{"formula": "SrSi(PO4)2", "sg": "C2/m", "xc": "DFT (r2SCAN)", "formation energy [eV atom⁻¹]": -2.82}
{"formula": "beta-ZrSi", "sg": "Cmcm", "xc": "DFT (r2SCAN)", "slope of ω(P) for the highest-energy phonon [cm-1/GPa]": 5.3, "Grüneisen parameter of the highest-frequency mode": 1.96, "minimum phonon Gruneisen parameter with a low-frequency cutoff of 50 cm-1": 1.41, "volumetric elastic modulus [GPa]": 149}